First-principles data

* Cd3Li in #194: r²SCAN color coordinate L* 93, CIELAB red-green coordinate a* -1, CIELAB b* 3, C* (CIELAB color) 3
* Ni2BaAsP in #107: r²SCAN color coordinate L* 64, CIELAB red-green coordinate a* 2, CIELAB b* 2, C* (CIELAB color) 3